a study of an altermagnet's splitting in HSE06 (with r2SCAN+U's k-mesh correction) gives chromium(II,III) oxide (space group I4_1/amd) (remark: from a coarse k-mesh) a HSE06 mean altermagnetic band splitting of 0.031 eV.